* AgAuIn₄ [P4/mmm, no. 123]: GGA-PBEsol mean linear thermal expansion coefficient at 300 K 20.34 10⁻⁶/K, mean Grüneisen parameter at 300 K 2.113, heat capacity at constant pressure at 300 K 154.02 J/(mol K), entropy at 298.15 K 281.28 J/(mol K)
* Hf₅Si₃ [P6₃/mcm, no. 193]: r²SCAN, harmonic, at constant volume harmonic heat capacity at 298 K by r2SCAN 182.4 J/(mol K)
* Ni₅Ge [Cmmm, no. 65]: PBEsol+DMFT electronic heat capacity coefficient γ 31.704 mJ/(mol K²)
* AuGeSe₃ [Pm, no. 6]: PET-MAD, harmonic, at constant volume, on a structure that the potential relaxed and DFT didn't harmonic heat capacity at 298 K by a learned potential 118.0 J/(mol K)
* Hf₆CP₂ [P2₁/c, no. 14]: r²SCAN energy above hull 48 meV/atom, cohesive energy 6.80 eV/atom, states at Fermi level 0.50 per eV per atom, unenhanced Sommerfeld coefficient 10.62 mJ/(mol K²), density 12 g/cm³, formation energy with spin-orbit coupling -0.967 eV/atom
* Cs₂S₂O₈ [P2₁/c, no. 14]: r²SCAN isochoric heat capacity (50 K) 88 J/(mol K), isochoric heat capacity (100 K) 127 J/(mol K), isochoric heat capacity (200 K) 173 J/(mol K), isochoric heat capacity (298 K) 206 J/(mol K), isochoric heat capacity (600 K) 259 J/(mol K), isochoric heat capacity (1000 K) 282 J/(mol K)
* ZrCo₄Au [F-43m, no. 216]: r²SCAN energy above hull 46 meV/atom, cohesive energy 4.86 eV/atom, states at Fermi level 1.01 per eV per atom, unenhanced Sommerfeld coefficient 14.34 mJ/(mol K²), density 10.79 g/cm³, formation energy with spin-orbit coupling -0.202 eV/atom
* CsUCl₄ [C2/c, no. 15]: r²SCAN+U isochoric heat capacity (50 K) 66.6 J/(mol K), isochoric heat capacity (100 K) 112.2 J/(mol K), isochoric heat capacity (200 K) 138.0 J/(mol K), isochoric heat capacity (298 K) 144.0 J/(mol K), isochoric heat capacity (600 K) 148.2 J/(mol K), isochoric heat capacity (1000 K) 149.4 J/(mol K)
* Fe₂RhAu [I4/mmm, no. 139]: r²SCAN energy above hull 94 meV/atom, cohesive energy 4.60 eV/atom, states at Fermi level 0.58 per eV per atom, unenhanced Sommerfeld coefficient 5.44 mJ/(mol K²), density 12.19 g/cm³, formation energy with spin-orbit coupling -0.072 eV/atom
* Sr₂NiCuSb₂ [P-6m2, no. 187], biaxially strained by +2.4% in the (0001) plane: PBEsol+DMFT electronic heat capacity coefficient γ 32.682 mJ/(mol K²)
* Cs₂Pd₂ThTe₄ [C2/m, no. 12]: r²SCAN+rVV10 energy above hull 50 meV/atom, cohesive energy 4.03 eV/atom, states at Fermi level 0.39 per eV per atom, unenhanced Sommerfeld coefficient 8.28 mJ/(mol K²), density 6.63 g/cm³, formation energy with spin-orbit coupling -1.041 eV/atom
* SrNi5Sn2 [Immm]: r²SCAN energy above hull 193 meV/atom, cohesive energy 4.02 eV/atom, states at Fermi level 0.87 per eV per atom, unenhanced Sommerfeld coefficient 16.48 mJ/(mol K²), density 7.67 g/cm³, formation energy with spin-orbit coupling -0.073 eV/atom
* Rh₂CoPtAl₄ [R-3m, no. 166], biaxially strained by -2% in the (0001) plane: PBEsol+DMFT electronic heat capacity coefficient γ 27.240 mJ/(mol K²)
* CrGe [P213], +0.5% biaxial strain in the (001) plane: PBEsol+DMFT electronic heat capacity coefficient γ 21.18 mJ/(mol K²)
* La₂MnScS₅ [Cmc2₁, no. 36]: r²SCAN energy above hull 33 meV/atom, cohesive energy 5.44 eV/atom, states at Fermi level 0.44 per eV per atom, unenhanced Sommerfeld coefficient 9.27 mJ/(mol K²), density 4.57 g/cm³
* Cs₂CoCrSe₄ [Fddd, no. 70]: r²SCAN+rVV10 energy above hull 29 meV/atom, cohesive energy 3.56 eV/atom, states at Fermi level 0.26 per eV per atom, unenhanced Sommerfeld coefficient 4.96 mJ/(mol K²), density 4.51 g/cm³